Formula; Space group; Functional; Result
Cu2InAlO4; C2/m; MACE-MPA-0+D3(BJ) (machine-learned potential); "unit cell volume 192.4 Å³; number of atoms in the cell 16; volume per atom 12.02 Å³"
delafossite CuScO2; R-3m; DFT-HSE06; unit cell volume (hexagonal axes, Z = 3) 153.4 Å³
Sn2BiSbS5; R3m; r²SCAN+rVV10; unit cell volume (hexagonal axes, Z = 3) 695.8 Å³
TiAg; Pm-3m; PW91; "unit cell volume (Z = 1) 35.29 Å³; volume per atom 17.65 Å³"
KLi3TiSe4; P-43m; r²SCAN+rVV10; unit cell volume (Z = 1) 254.4 Å³
WMo2CrN4; P-3m1; DFT (LDA); unit cell volume (8 atoms) 74.34 Å³
KGeSb; Pnma; r²SCAN+rVV10; "unit cell volume 842.4 Å³; number of atoms in the cell 24"
BaMgOTe; P6_3mc; HSEsol; "unit cell volume (8 atoms) 211.8 Å³; volume per atom 26.47 Å³"
Cs2Na10Pt13Cu10; C2/m; DFT-r2SCAN; "unit cell volume 1329 Å³; number of formula units Z 2"
In2GeTe; I-42d; DFT-r2SCAN; "unit cell volume 523.7 Å³; number of atoms in the cell 16"
PNCl2; Pna2_1; rev-vdW-DF2; "unit cell volume 698.2 Å³; number of formula units Z 8"
famatinite (Cu3SbS4); -; PET-OMAD-S (machine-learned potential); "unit cell volume 303.1 Å³; number of formula units Z 2"
Y2InN; Cmcm; DFT-r2SCAN; "unit cell volume 328.2 Å³; number of formula units Z 4"
TaAgO3; Pm-3m; MACE-MPA-0 (machine-learned potential); unit cell volume (Z = 1) 68.71 Å³
SnSi3O8; Pmmm; MACE-MPA-0 (machine-learned potential); "unit cell volume 110.7 Å³; number of formula units Z 1"
SnOS; P4/nmm; PBE+D3(BJ); unit cell volume (Z = 2) 93.80 Å³